r2SCAN gives half-Heusler lithium zinc nitride a splitting between the top two valence bands at the VBM of 0.00 eV, a closest approach in energy of the top valence band to the next lower band around the VBM of 0.00 eV, an abs(Ec↑ − Ec↓) of 0.00 eV, a depth of the highest opposite-spin valence state below the valence band maximum of 0.00 eV and an average effective mass of the heavier carrier of 0.87 mₑ. r2SCAN+rVV10 gives KCrSnSe4 (Pm) a splitting between the top two valence bands at the VBM of 0.06 eV, a smallest splitting between the lowest and next conduction bands near the conduction band minimum of 1.13 eV and a closest approach in energy of the top valence band to the next lower band around the VBM of 0.00 eV. r2SCAN predicts that FrPb2Ta3O10 (#38) has a splitting between the top two valence bands at the VBM of 0.23 eV, a smallest splitting between the lowest and next conduction bands near the conduction band minimum of 0.00 eV and a closest approach in energy of the top valence band to the next lower band around the VBM of 0.17 eV. a calculation of effective masses (r2SCAN on HSE06+D3's structure, without spin-orbit coupling) predicts that Cu3Ge4Te2I7 (P3m1) has a splitting between the top two valence bands at the VBM of 0.00 eV, a smallest splitting between the lowest and next conduction bands near the conduction band minimum of 0.00 eV and a closest approach in energy of the top valence band to the next lower band around the VBM of 0.00 eV. r2SCAN+rVV10 gives ThNI (R-3m) a splitting between the top two valence bands at the VBM of 1.09 eV, a smallest splitting between the lowest and next conduction bands near the conduction band minimum of 0.98 eV, a closest approach in energy of the top valence band to the next lower band around the VBM of 0.86 eV, an abs(Ec↑ − Ec↓) of 0.00 eV and a depth of the highest opposite-spin valence state below the valence band maximum of 0.00 eV. r2SCAN gives SrFeAsH (P4/nmm) a splitting between the top two valence bands at the VBM of 0.82 eV, a smallest splitting between the lowest and next conduction bands near the conduction band minimum of 0.20 eV and a closest approach in energy of the top valence band to the next lower band around the VBM of 0.66 eV.